First-principles data

HgCu2SiSeSTe2 (space group Cm, No. 8); PBEsol; cell volume (16 atoms): 381.4 Å³; volume per atom: 23.84 Å³
Ag2Be6ScAlO10 (space group P-3m1); r2SCAN; cell volume (Z = 1): 178.6 Å³
GaIn2ScO6 (space group R3, No. 146); PBE; cell volume (hexagonal axes, 30 atoms): 361.8 Å³
VO(HPO4)·4H2O (space group P-1, No. 2); r²SCAN+U+rVV10; cell volume (80 atoms): 667.2 Å³
LiCu2VO4 (space group I-42m); r2SCAN; cell volume: 177.6 Å³; number of atoms in the cell: 16; volume per atom: 11.10 Å³
Au3Cu9Pd2 (space group I4/mmm, No. 139); SevenNet-l3i5 (machine-learned potential); cell volume: 421.2 Å³; number of atoms in the cell: 28; volume per atom: 15.04 Å³
Bi2Si3O9 (space group P6_3/m, No. 176); r2SCAN; cell volume (Z = 2): 385.8 Å³
Ca3Sr3As4P2 (space group P-62m, No. 189); r2SCAN; cell volume (Z = 1): 335.4 Å³